DFT results

r2SCAN+rVV10 gives AgGeTe2 [C2/m] a total magnetic moment per atom of 0.00 μB per atom.

GGA-PBEsol predicts that Ni2O7PV [Cm] (↑↑↓ spin order) has a total magnetic moment per atom of 0.12 μB per atom.

r²SCAN predicts that Co9Ni3ScSn9Zr8 [P31m] has a total magnetic moment per atom of 0.06 μB per atom.

r²SCAN predicts that AsCu2NiS4 [I-42m] has a total magnetic moment per atom of 0.00 μB per atom.

r²SCAN gives Al2NbTi2 [Immm] (remark: the magnetic order is undecided) a total magnetic moment per atom of 0.00 μB per atom.

r²SCAN predicts that MgP4Si2Zn [I-4] has a total magnetic moment per atom of 0.00 μB per atom.

B3LYP predicts that Sn12Ge11SeO48 [P2/m] has a total magnetic moment per atom of 0.00 μB per atom.

HSE12 predicts that CdO10V4 [Amm2] (uniaxial strain ε = -0.75% along [001]) has a total magnetic moment per atom of 0.13 μB per atom.

r2SCANh gives layered LiO2V [R-3m] (remark: in its own antiferromagnetic order) a total magnetic moment per atom of 0.00 μB per atom.

r²SCAN gives elpasolite Cs2F6NaSc [Fm-3m] a total magnetic moment per atom of 0.00 μB per atom.

GGA-PBEsol gives Ba6O18Tc5 [R-3m] a total magnetic moment per atom of 0.00 μB per atom.

r2SCAN+U gives NiO6Sc2Sn [R3] a total magnetic moment per atom of 0.00 μB per atom.

r2SCAN+rVV10 predicts that GeHgNa2 [P63/mmc] has a total magnetic moment per atom of 0.00 μB per atom.

GGA-PBEsol gives GdLuTi4Ir4 [P4/nmm] (2 + 2 superlattice) a total magnetic moment per atom of 0.75 μB per atom.

r2SCAN+U+rVV10 gives Br6NaTl2V [R-3] a total magnetic moment per atom of 0.20 μB per atom.

r²SCAN predicts that Cs4Mn15S21 [C2/m] has a total magnetic moment per atom of 0.00 μB per atom.

r²SCAN gives CrCd3Te4 [P-43m] a total magnetic moment per atom of 0.50 μB per atom.

r2SCAN+U+rVV10 predicts that copper(II) tetrachlorogallate [P21/c] has a total magnetic moment per atom of 0.09 μB per atom.

GGA-PBEsol gives Co5Ti [Cm] a total magnetic moment per atom of 0.85 μB per atom.

r²SCAN gives scheelite-type rubidium perrhenate a total magnetic moment per atom of 0.00 μB per atom.

r²SCAN predicts that TaOs [Pm-3m] has a total magnetic moment per atom of 0.00 μB per atom.

HSE12s gives MnFe4Pt3Pd4 [Pmmm] (+4.5% shear strain between [100] and [010]) (remark: not the ground state) a total magnetic moment per atom of 1.70 μB per atom.

r²SCAN predicts that Fe3SiW2 [P63/mmc] has a total magnetic moment per atom of 1.22 μB per atom.

r²SCAN predicts that ordered Hg0.5Zn0.5O [C2/c] has a total magnetic moment per atom of 0.00 μB per atom.